Simulation summary

Formula & Space group & Functional & Electronic DOS at the Fermi energy [per eV per atom] \\
\hline
orthorhombic TaVNi & Imma, no. 74 & DFT-r2SCAN & 1.10 \\